Within r2SCAN with HSE06 band edges, Mg$_{3}$Pt/a-HfO$_{2}$ (remark: a learned potential made the glass; doubtful) is found to have a Schottky barrier to the valence band of 4.56 eV.
single-layer PbI$_{2}$ on a VS$_{2}$ electrode was studied in r2SCAN+rVV10 with HSE06 band edges (remark: this method failed a lab check: a barrier's change between two contacts, against spectra), where its Schottky barrier to the valence band equals 1.28 eV.